r2SCAN predicts that ZnGa4 (#69) has a volume-specific absorption cross-section σ_abs/V of a small sphere in H₂O (400–700 nm) of 2.6 μm²/μm³ and a volume-specific absorption cross-section σ_abs/V of a small sphere in H₂O (700–1350 nm) of 0.56 μm²/μm³.

r2SCAN gives Ca2GaSn2 (#12) a volume-specific absorption cross-section σ_abs/V of a small sphere in H₂O (400–700 nm) of 12 μm²/μm³ and a volume-specific absorption cross-section σ_abs/V of a small sphere in H₂O (700–1350 nm) of 5.3 μm²/μm³.

r2SCAN gives Y2Ni7Zn3 (P2/m) a volume-specific absorption cross-section σ_abs/V of a small sphere in H₂O (400–700 nm) of 19 μm²/μm³ and a volume-specific absorption cross-section σ_abs/V of a small sphere in H₂O (700–1350 nm) of 4.7 μm²/μm³.

r2SCAN predicts that CaRh3ZnGa (P-6m2) has a volume-specific absorption cross-section σ_abs/V of a small sphere in H₂O (400–700 nm) of 24 μm²/μm³ and a volume-specific absorption cross-section σ_abs/V of a small sphere in H₂O (700–1350 nm) of 4.0 μm²/μm³.